DFT results

crystal & symmetry & case & method & remark & result \\
\hline
Ga2AlSb3 & P31m & - & PET-OMat-S (machine-learned potential) & - & orientation-averaged phonon thermal conductivity at 300 K 22.88 W m⁻¹ K⁻¹; lattice thermal conductivity perpendicular to the c axis at 300 K 21.74 W m⁻¹ K⁻¹; lattice thermal conductivity κL along c at 300 K 25.16 W m⁻¹ K⁻¹; isotropic average of the lattice thermal conductivity tensor at 300 K in the absence of isotopic disorder 23.23 W m⁻¹ K⁻¹ \\
Al3B2As5 & R3m & - & PET-MAD-S 1.6 (machine-learned potential) & - & orientation-averaged phonon thermal conductivity at 300 K 50.38 W m⁻¹ K⁻¹; lattice thermal conductivity perpendicular to the c axis at 300 K 56.64 W m⁻¹ K⁻¹; isotropic average of the lattice thermal conductivity tensor at 300 K in the absence of isotopic disorder 50.77 W m⁻¹ K⁻¹ \\
TiSnGe2O8 & Imm2 & - & DFT (r2SCAN) & doubtful: two programs disagree under PBEsol & orientation-averaged phonon thermal conductivity at 300 K 12.02 W m⁻¹ K⁻¹; isotropic average of the lattice thermal conductivity tensor at 300 K in the absence of isotopic disorder 12.24 W m⁻¹ K⁻¹ \\
BeTe & P42/mnm & - & PET-OMat-S (machine-learned potential) & - & orientation-averaged phonon thermal conductivity at 300 K 24.00 W m⁻¹ K⁻¹; lattice thermal conductivity perpendicular to the c axis at 300 K 18.69 W m⁻¹ K⁻¹; lattice thermal conductivity κL along c at 300 K 34.64 W m⁻¹ K⁻¹; isotropic average of the lattice thermal conductivity tensor at 300 K in the absence of isotopic disorder 28.58 W m⁻¹ K⁻¹ \\
indium aluminum oxide (InAlO3) & R3m & at 3 GPa & PET-OMat-S (machine-learned potential) & - & orientation-averaged phonon thermal conductivity at 300 K 26.19 W m⁻¹ K⁻¹; lattice thermal conductivity perpendicular to the c axis at 300 K 27.97 W m⁻¹ K⁻¹; lattice thermal conductivity κL along c at 300 K 22.62 W m⁻¹ K⁻¹; isotropic average of the lattice thermal conductivity tensor at 300 K in the absence of isotopic disorder 26.24 W m⁻¹ K⁻¹ \\
Al2B3N5 & R3m & at 5 GPa & PET-OMat-S (machine-learned potential) & - & orientation-averaged phonon thermal conductivity at 300 K 91.48 W m⁻¹ K⁻¹; lattice thermal conductivity perpendicular to the c axis at 300 K 109.1 W m⁻¹ K⁻¹; isotropic average of the lattice thermal conductivity tensor at 300 K in the absence of isotopic disorder 95.76 W m⁻¹ K⁻¹ \\